With TM, we obtain for PtNO2F6 [Cmmm] a total magnetic moment of 1.00 μB/formula unit.

With r2SCAN+rVV10, we obtain for Pd4AuBi2 [C2/m, #12] a total magnetic moment of 0.00 μB/formula unit.

Calculations on Heusler LaAu2In [Fm-3m, #225] with PBE yield a total magnetic moment of 0.00 μB/formula unit.

With r2SCAN+rVV10, we obtain for Cu3P [P63/mmc, #194] a total magnetic moment of 0.00 μB/formula unit.

Calculations on CaIr2Ge2 [I4/mmm, #139] with r2SCAN+rVV10 yield a total magnetic moment of 0.00 μB/formula unit.

Calculations on Cr2SbO6 [P42/mnm, #136] with r2SCAN yield a total magnetic moment of 5.00 μB/formula unit.

Calculations on KNbB2O6 [Cc, #9] with r2SCAN yield a total magnetic moment of 0.00 μB/formula unit.

With r2SCAN, we obtain for MgAs2O5 [P-1] a total magnetic moment of 0.00 μB/formula unit.

With r2SCAN, we obtain for CaNb5VO16 [Amm2] a total magnetic moment of 0.00 μB/formula unit.

Calculations on MgB [R-3m, #166] with r2SCAN+rVV10 yield a total magnetic moment of 0.00 μB/formula unit.

Calculations on ZrRuSe [F-43m, #216] with r2SCAN+rVV10 yield a total magnetic moment of 0.00 μB/formula unit.

Calculations on BaSrIn4 [P-6m2, #187] with r2SCAN yield a total magnetic moment of 0.00 μB/formula unit.

Calculations on Hf2ZrNi9 [R-3m, #166] with r2SCAN yield a total magnetic moment of 0.00 μB/formula unit.

With r2SCAN, we obtain for Y2MnRu2 [Immm, #71] a total magnetic moment of 0.00 μB/formula unit.

Calculations on SrPdF4 [I4/mcm] with r2SCAN yield a total magnetic moment of 0.00 μB/formula unit.

With MS1, we obtain for Fe4GaAl3 [Pmmm, #47] (remark: doubtful: the cells may be in different spin or electronic states, so their differences needn't come from the stated change; other calculations of this phase find no net moment) a total magnetic moment of 2.77 μB/formula unit.